BaSi(PO4)2 (space group C2/m), (11-2) surface, ending in O over O and 2 O, from the bulk band edges | r2SCAN meta-GGA | surface electron affinity: 1.80 eV
double perovskite Sr2InOsO6 | r2SCAN meta-GGA | energy above hull: 0.0 meV/atom | cohesive energy: 5.35 eV/atom | density: 7.29 g/cm³ | formation energy with spin-orbit coupling: -2.234 eV/atom
monoclinic C14H16CdN2O6S (space group C2/c, No. 15) | r2SCAN+rVV10 | electron density of states mass: 5.5 m_e | effective density of conduction states at 300 K: 3.3e+20 per cm³ | distance to the next conduction band: 0.00 eV | hole mass: 5.0 m_e | hole density of states mass: 4.0 m_e | effective density of valence states at 300 K: 2e+20 per cm³
rhombohedral barium metatitanate, nickel at an interstitial site, in the growth that favours it most | r2SCAN with HSE06 band edges (remark: further charges may be stable) | formation energy with Fermi level at valence band top (charge 0): 4.83 eV